Computed values

Formula	Space group	Functional	Volume per atom [Å³ per atom]
K2SnGe2O7	C2/c	DFT (r2SCAN)	13.8